Calculated properties

- Na3H2At (I4/mmm), (001) in-plane biaxial strain of +2%, no out-of-plane cell relaxation: PBEsol lowest optical phonon frequency at Γ (imaginary shown as negative) 59.18 cm-1, ⟨ε∞⟩ 3.807, orientationally averaged refractive index in the long-wavelength limit 1.951, double refraction (ne − no) 0.016
- AcFeTh2N5 (I4/mcm): r2SCAN formation energy per atom -1.34 eV/atom
- La2Sn5 on SiGe(110): r2SCAN with HSE06 band edges (remark: this method failed its lab check) φBn 0.83 eV, φBp 0.21 eV
- ScTi2VO6 (P1): r2SCAN+U density of states effective mass for electrons 7.1 m₀, effective density of states in the conduction band at 300 K 4.8e+20 cm⁻³, ΔE to next CB (same spin) 0.04 eV, hole eff. mass 4.2 m₀, valence-band density-of-states effective mass 6.4 m₀, effective DOS Nv (T = 300 K) 4.1e+20 cm⁻³
- monoclinic Sr2B2O5(001) on cubic Si(110): r2SCAN+rVV10 interface separation energy 1.34 J/m², shortest film–substrate distance 1.82 angstrom, dipole potential step across the interface -4.21 eV
- Ta2NbV3Mn6 (Cmmm), +1% biaxial strain parallel to (010): HSE06 computed bandgap 0.00 eV
- Fr2Th(AsO4)2 (I4_1/amd): r2SCAN average volume per atom 19.7 A^3/atom
- ThFe2GeC (Cmcm), double counting: fixed, bands: pbesol, kelvin: 600: PBEsol+DMFT at 600 K with a fixed double counting, paramagnetic paramagnetic DMFT band gap 0.0 eV, DMFT mass enhancement 2.00, DMFT Sommerfeld coefficient per mole of formula units 27.9 mJ/(mol K²), maximum single-axis long-lived local moment of the paramagnetic phase from DMFT 0.85 Bohr magnetons, largest instantaneous local magnetic moment along one axis from DMFT 1.99 Bohr magnetons
- Al2SbBi (R-3m): PBEsol formation energy per atom 0.09 eV/atom
- Sr9In3N2 (P-3m1): r2SCAN nearest-neighbour Sr–N distance 2.49 angstrom, nearest-neighbour Sr–In distance 3.77 angstrom
- Ti2ICl3 (Pmn21): HSE06 computed bandgap 2.61 eV
- NaMgCo2F8 (Cmmm): r2SCAN+U mean Bader basin volume V_Bader of Na 7.3 Å³, mean Bader basin volume V_Bader of Mg 4.5 Å³, mean Bader basin volume V_Bader of Co 8.4 Å³, mean Bader basin volume V_Bader of F 13.9 Å³
- ZnMnSi2O6 (C2/c), (110) surface, ending in O over Mn: r2SCAN+U filled surface-state level above Ev 0.13 eV, directionally averaged tensile surface stress 2.1 N/m
- gamma-FeSi2, +1.2% biaxial strain parallel to (001): PET-OMat-S (machine-learned potential) lowest optical phonon frequency at Γ (imaginary shown as negative) 293.7 cm-1
- Ti3MoAl4 (C2): PBEsol lowest optical phonon frequency at Γ (imaginary shown as negative) 36.35 cm-1
- GaAl4P5 (Imm2): r2SCAN harmonic mean of the directional hole effective masses 0.337 m₀
- BaSc2S4 (Pnma): r2SCAN hydrostatic pressure coefficient of the energy gap -31.3 meV/GPa, computed slope of Eg versus the natural logarithm of volume 2.26 eV, computed aV (lowest direct gap) 2.26 eV, bulk modulus 72.2 GPa
- La4RuIr (Cmmm): r2SCAN intensity reflection coefficient at 450 nm 46 %, intensity reflection coefficient at 550 nm 51 %, intensity reflection coefficient at 633 nm 54 %, intensity reflection coefficient at 650 nm 55 %
- SrW2O6 (C2/m), (010) surface, 17.6 Å thick film: r2SCAN computed minimum vertical band gap 1.734 eV
- Mg2CdZnS4 (I-42m), (103) surface: r2SCAN+rVV10 surface energy per unit area 0.86 J/m²
- Cr3Co (Pm-3n): r2SCAN total magnetic moment per atom 0.02 μB/atom
- BaGa2GeSe6 (P1): r2SCAN+rVV10 mean Bader basin volume V_Bader of Ba 29.6 Å³, mean Bader basin volume V_Bader of Ga 14.2 Å³, mean Bader basin volume V_Bader of Ge 15.3 Å³, mean Bader basin volume V_Bader of Se 32.0 Å³
- CaPbSO6 (P312): AFQMC crystal binding energy relative to isolated atoms 4.188 eV/atom
- TaWCu2 (Pm): r2SCAN Poisson's ratio νH in the Hill approximation 0.407, longitudinal wave velocity of the polycrystalline aggregate 4.303 km/s, S-wave velocity of the polycrystalline material 1.700 km/s, ΘD (elastic) 236.8 K